Calculated properties

Compound  Space group  Method  Hole effective mass in the heaviest direction [m_0]  Separation ΔE between the top valence band and the next lower band at the hole band edge [eV]  Closest approach in energy of the top valence band to the next lower band around the VBM [eV]  Absolute VBM offset between spin channels [eV]
orthorhombic GeO₆Zr₂  Pbcn  r2SCAN  17.79  0.05  0.00  0.00
rhombohedral MgN₂Ti  R3̄m  r2SCAN+rVV10  2.15  0.00  0.00  0.00